Calculated properties

tetragonal W5NbAl2 in P-4m2 / DFT-r2SCAN / electron-phonon resistivity at 300 K 25.3 μΩ cm
orthorhombic Cs2ZrO3 in Cmce / r²SCAN+rVV10 / compression modulus 29 GPa
C16H18Cl2N2O10Pd in P-1 / r²SCAN+rVV10 / ⟨q_Bader⟩(N) -1.27 e / ⟨q_Bader⟩(H) 0.28 e / ⟨q_Bader⟩(Pd) 0.76 e / ⟨q_Bader⟩(C) 0.63 e / ⟨q_Bader⟩(O) -1.22 e / ⟨q_Bader⟩(Cl) -0.56 e
triclinic YPSe3S in P-1, T = 600 K / r²SCAN+rVV10 / wavenumber below which modes carry 50% of the heat in a polycrystal with 100 nm grains 35 cm-1 / wavenumber below which modes carry 90% of the heat in a polycrystal with 100 nm grains 117 cm-1
tetragonal YAgOSe in P4/nmm / DFT-r2SCAN (remark: has imaginary modes) / largest imaginary phonon frequency -27 cm-1 / high-frequency edge of the phonon DOS 580 cm-1 / highest zone-center longitudinal optical phonon frequency 562 cm-1
BiRuO4 in Pc / r²SCAN and PBEsol+U / ω_LO,max 709 cm-1
tetragonal Cs2GeCl5Br in I4mm, uniaxial [110] strain of +0.8% / vdW-DF2 / V/N 32.6 Å3/atom
monoclinic SrAlNbO5 in C2/c / DFT-r2SCAN / high-frequency relative permittivity 3.93 / lattice contribution to the permittivity ε_latt 63.4 / RI 1.98 / n_max − n_min 0.120 / below-gap reflectance 0.108 / α_e 12.5 Å³ per formula unit